Computed values

intermetallic Sc₃RuAl₃Sn₂ (P6̄2m, hexagonal)
functional: r²SCAN
energy above hull: 33 meV/atom
cohesive energy: 4.64 eV/atom
states at Fermi level: 0.28 per eV per atom
unenhanced Sommerfeld coefficient: 6.03 mJ/(mol K²)
density: 5.22 g/cm³
formation energy with spin-orbit coupling: -0.681 eV/atom

titanium rhodium arsenide TiRhAs (F4̄3m, cubic)
functional: PBEsol
lowest optical phonon at the zone centre (negative if imaginary): 220.8 cm⁻¹
mean electronic relative permittivity: 18.57
mean linear thermal expansion coefficient at 300 K: 7.039 10⁻⁶/K
mean Grüneisen parameter at 300 K: 1.590
heat capacity at constant pressure at 300 K: 69.27 J/(mol K)
entropy at 298.15 K: 83.58 J/(mol K)

Ti₃C₂N (I4/mmm, tetragonal)
functional: PET-OMAD-S (machine-learned potential)
lowest optical phonon at the zone centre (negative if imaginary): 234.3 cm⁻¹
mean linear thermal expansion coefficient at 300 K: 4.944 10⁻⁶/K
mean Grüneisen parameter at 300 K: 1.297
heat capacity at constant pressure at 300 K: 105.12 J/(mol K)
entropy at 298.15 K: 81.12 J/(mol K)

Sr3Te2S (I4/mmm)
functional: r²SCAN+rVV10
vibrational entropy (50 K): 39.6 J/(mol K)
vibrational entropy (100 K): 106.8 J/(mol K)
vibrational entropy (200 K): 198.0 J/(mol K)
vibrational entropy (298 K): 255.0 J/(mol K)
vibrational entropy (600 K): 358.2 J/(mol K)
vibrational entropy (1000 K): 434.4 J/(mol K)

CuAu2Zn (I-4m2)
functional: r²SCAN
energy above hull: 16 meV/atom
cohesive energy: 3.19 eV/atom
states at Fermi level: 0.28 per eV per atom
unenhanced Sommerfeld coefficient: 2.64 mJ/(mol K²)
density: 14.34 g/cm³
formation energy with spin-orbit coupling: -0.149 eV/atom

intermetallic TaRhAu₂ (Pmma, orthorhombic)
functional: r²SCAN
energy above hull: 45 meV/atom
cohesive energy: 5.31 eV/atom
states at Fermi level: 0.29 per eV per atom
unenhanced Sommerfeld coefficient: 2.72 mJ/(mol K²)
density: 16.78 g/cm³
formation energy with spin-orbit coupling: -0.262 eV/atom

intermetallic Ba₁₄SrPt (Amm2, orthorhombic)
functional: r²SCAN
energy above hull: 73 meV/atom
cohesive energy: 2.33 eV/atom
states at Fermi level: 0.98 per eV per atom
unenhanced Sommerfeld coefficient: 37.0 mJ/(mol K²)
density: 3.76 g/cm³
formation energy with spin-orbit coupling: -0.075 eV/atom

barium palladium zinc arsenide BaPdZnAs₂ (I4̄m2, tetragonal)
functional: PBEsol+DMFT
electronic heat capacity coefficient γ: 6.015 mJ/(mol K²)

ordered Hf₀.₀₆₂₅Zr₀.₈₇₅Ti₀.₀₆₂₅ (Amm2, orthorhombic)
functional: r²SCAN
energy above hull: 73 meV/atom
cohesive energy: 5.60 eV/atom
states at Fermi level: 1.13 per eV per atom
unenhanced Sommerfeld coefficient: 2.67 mJ/(mol K²)
density: 6.79 g/cm³
formation energy with spin-orbit coupling: 0.067 eV/atom

intermetallic PdPt₁₀In₆ (C2/m, monoclinic)
functional: r²SCAN
energy above hull: 53 meV/atom
cohesive energy: 4.92 eV/atom
states at Fermi level: 0.31 per eV per atom
unenhanced Sommerfeld coefficient: 12.6 mJ/(mol K²)
density: 15.47 g/cm³
formation energy with spin-orbit coupling: -0.451 eV/atom

ScZrRu (Ima2)
functional: r²SCAN
energy above hull: 97 meV/atom
cohesive energy: 5.74 eV/atom
states at Fermi level: 0.97 per eV per atom
unenhanced Sommerfeld coefficient: 6.90 mJ/(mol K²)
density: 6.57 g/cm³

FeRu2Co3Ga6 (C2/m)
functional: PBEsol+DMFT
electronic heat capacity coefficient γ: 20.40 mJ/(mol K²)

intermetallic SrPdNiGa₅ (Imm2, orthorhombic)
functional: PBEsol+DMFT
electronic heat capacity coefficient γ: 5.400 mJ/(mol K²)

intermetallic NaLi₂AcBi₂ (P3̄m1, trigonal)
functional: r²SCAN+rVV10
isochoric heat capacity (50 K): 63.0 J/(mol K)
isochoric heat capacity (100 K): 100.8 J/(mol K)
isochoric heat capacity (200 K): 131.4 J/(mol K)
isochoric heat capacity (298 K): 140.4 J/(mol K)
isochoric heat capacity (600 K): 147.0 J/(mol K)
isochoric heat capacity (1000 K): 148.8 J/(mol K)

SnNbS₂Se₂ (C2/m, monoclinic), sheared by +4.5% between the [010] and [001] axes
functional: PBEsol+DMFT
electronic heat capacity coefficient γ: 7.932 mJ/(mol K²)

copper manganese gallium telluride Cu₂MnGaTe₄ (I4̄2m, tetragonal)
functional: r²SCAN+rVV10
vibrational entropy (50 K): 56.0 J/(mol K)
vibrational entropy (100 K): 136.0 J/(mol K)
vibrational entropy (200 K): 252.8 J/(mol K)
vibrational entropy (298 K): 327.2 J/(mol K)
vibrational entropy (600 K): 464.0 J/(mol K)
vibrational entropy (1000 K): 565.6 J/(mol K)